Compound, Space group, System, Method, Remark, Result
HfHgCu2S3Se, Cm, -, PBEsol, doubtful, mh* (harmonic average over directions) 0.576 m_0
Sr4O3F2, C2/m, -, r2SCAN, doubtful, mh* (harmonic average over directions) 2.252 m_0
Ra2TeH2, I4/mmm, -, PBEsol, -, mh* (harmonic average over directions) 1.401 m_0; GH 16.69 GPa; E_VRH 42.53 GPa; elastic stiffness coefficient c11 65.02 GPa; elastic stiffness coefficient c12 15.69 GPa
Pb3P2Se6, P-3, +2% [1-100] uniaxial strain, PBEsol, -, mh* (harmonic average over directions) 0.280 m_0; elastic strain energy 0.617 meV atom⁻¹; uniaxial stress (tension positive) 0.363 GPa
LaY3Hf4O14, R-3m, -, PBEsol, doubtful, mh* (harmonic average over directions) 0.828 m_0
ZnHg3Se2STe, Cm, -, HSE06, -, mh* (harmonic average over directions) 0.139 m_0; mixing energy relative to Hg3ZnS3Te and Hg3ZnSe3Te in the R3m structure 2.338 meV atom⁻¹
Ga2ZnS4, Fd-3m, -, PBEsol+D3(BJ), -, mh* (harmonic average over directions) 0.685 m_0
Au2BeBr4, I-42m, -, PBEsol, -, mh* (harmonic average over directions) 0.626 m_0
TlSe-type InKS2, -, -, optB88-vdW, -, mh* (harmonic average over directions) 1.026 m_0
SnP2O6F2, P-3, -, r2SCAN, doubtful, mh* (harmonic average over directions) 3.333 m_0
In2BaP2, R-3m, -, LMBJ, -, mh* (harmonic average over directions) 0.192 m_0
NbLaCa2O6, C2/m, -, r2SCAN, -, mh* (harmonic average over directions) 2.314 m_0